At the r2SCAN level, orthorhombic BaMgAg2Ga [Imm2] shows a unit cell volume (Z = 2) of 249.0 Å³.